With r2SCAN meta-GGA, we obtain for Ag2HgSnSTe3 (Cm) a volume of the unit cell of 501.7 Å³ and a number of formula units Z of 2. Calculations on dititanium carbide (Fd-3m) with PET-OMAD-S (machine-learned potential) yield a volume of the unit cell (Z = 16) of 625.0 Å³. Calculations on ZnCs2Si4 (Fddd) with r2SCAN meta-GGA yield a volume of the unit cell (Z = 8) of 1971 Å³. Calculations on V2PO4F (I4_1/amd) with r2SCAN meta-GGA yield a volume of the unit cell of 377.6 Å³, a number of formula units Z of 4 and a volume per atom of 11.80 Å³. Calculations on KRbO6 (C2/m) with HSE06 hybrid DFT yield a volume of the unit cell of 286.3 Å³ and a number of formula units Z of 2. Calculations on ordered PbS0.8Te0.2 (R-3m) with r2SCAN+rVV10 yield a volume of the unit cell (hexagonal axes) of 829.8 Å³ and a number of atoms in the cell of 30. Calculations on BiSn4AsP (P2_1/m) with r2SCAN meta-GGA yield a volume of the unit cell of 372.3 Å³ and a number of formula units Z of 2. With DFT (PBEsol), we obtain for CuPd2Co2V3 (P4/mmm) a volume of the unit cell of 98.32 Å³ and a number of atoms in the cell of 8. Calculations on Ni2Co2V3C7 (Cmcm) with DFT (PBE) yield a volume of the unit cell (56 atoms) of 477.7 Å³ and a volume per atom of 8.530 Å³. Calculations on GaNi4Fe3 (I4/mmm) with r2SCAN meta-GGA yield a volume of the unit cell (Z = 2) of 182.7 Å³ and a volume per atom of 11.42 Å³. Calculations on rhombohedral bismuth ferrite (R3c) with r2SCAN+rVV10 yield a volume of the unit cell (hexagonal axes, 30 atoms) of 367.5 Å³. With MACE-MPA-0+D3(BJ) (machine-learned potential), we obtain for NbTeSeI2 (C2/m) a volume of the unit cell (Z = 4) of 604.6 Å³ and a volume per atom of 30.23 Å³.